DFT results

monoclinic Sr3ZnIrO6 [C2/c] by DFT-r2SCAN -> energy above the convex hull 0.0 meV atom⁻¹, cohesive energy per atom 5.08 eV/atom, volumetric mass density 6.83 g/cm3, heat of formation with spin-orbit effects included -2.270 eV/atom